First-principles data

formula; symmetry; system; method; remark; result
Gd3Ni5Al19; Cmcm; -; DFT-r2SCAN; -; N(E_F) 0.25 per eV per atom
melilite-type Ba2MnSi2O7; -; evaluated at temperature T = 600 K; r2SCAN+U; -; "κ_L ∥ a (within one 100 nm grain) 1.3 W m⁻¹ K⁻¹; grain-interior phonon thermal conductivity parallel to b at 100 nm grain size 1.3 W m⁻¹ K⁻¹; c-axis κ_ph within one 100 nm crystallite 1.0 W m⁻¹ K⁻¹"
Ca6HfSe2S6; Fm-3m; -; PET-OMat-S (machine-learned potential); without LO-TO splitting; ω_max(Γ) 298 cm-1
K2TlPu3O12; R-3m; -; DFT-r2SCAN; -; atomic volume 17.3 Å^3/atom
BiAsTe3; P21/m; hole-type charge carriers; HSE06 + SOC; -; "peak τ-scaled power factor σS²/τ at 300 K 18 ×10¹⁰ W/(m K² s); peak τ-scaled power factor σS²/τ at 600 K 33 ×10¹⁰ W/(m K² s); peak τ-scaled power factor σS²/τ at 900 K 40 ×10¹⁰ W/(m K² s)"
Ni7ZnAs2; I4/mmm; -; DFT-r2SCAN; -; "ħω_p 4.01 eV; r.m.s. Fermi speed 4.00 ×10⁵ m/s; figure of merit ρ_0λ 13.3 ×10⁻¹⁶ Ω m²; minimum plasma frequency 3.75 eV; maximum plasma frequency 4.49 eV; figure of merit ρλ along the optimal transport axis 10.7 ×10⁻¹⁶ Ω m²"
MgHg2Te3; Imm2; P = 4 GPa; DFT-r2SCAN; without LO-TO splitting; ω_max(Γ) 287 cm-1
monoclinic AlNbO4; C2/m; interstitial H; r2SCAN with HSE06 band edges; -; "trap level E_t − E_v (+/0) 3.91 eV; donor ionization energy (+/0) 1.20 eV"
KCaCl3; Pnma; -; r2SCAN+rVV10; -; "elastic shear modulus 12 GPa; Young's modulus E 32 GPa"
YNiSn(11-21); P-62m; 2 Ni termination above 2 Y; DFT-r2SCAN; -; work function Φ 3.49 eV
Ac3NpP2N8; P-3m1; -; DFT-r2SCAN; -; "average Bader volume of Ac 21.8 Å3; average Bader volume of Np 14.8 Å3; average Bader volume of P 3.7 Å3; average Bader volume of N 14.8 Å3"
Cu2ZnSnSe3S; P1; V_Sn center, at the chemical potential limit most favorable to the defect; r2SCAN with HSE06 band edges; further charges may be stable; E_form at the VBM (q = -4) 6.78 eV
MnVO4·H2O; C2/c; -; r2SCAN+U; -; "distance to the convex hull 0.0 meV/atom; calculated density 3.10 g/cm3"
CuAu(101) deposited on spinel-type MgGa2O4(001); -; -; r2SCAN+rVV10; this method failed a lab check: a work of adhesion's change between two substrates; "W_sep 0.670 J m-2; work of adhesion (capped at twice the metal surface energy) 0.665 J m-2; Young contact angle θ_Y 122 degrees"
WFe3; P4/mmm; -; DFT-r2SCAN; -; "electron occupation of the 5d subshell per tungsten atom 5.1; tungsten 5d band centre (filled states only, Fermi level at zero) -2.88 eV; electron occupation of the 3d subshell per iron atom 6.7; iron 3d band centre (filled states only, Fermi level at zero) -2.47 eV"
Mn22FeC6; Fm-3m; -; DFT-r2SCAN; -; N(E_F) 0.58 per eV per atom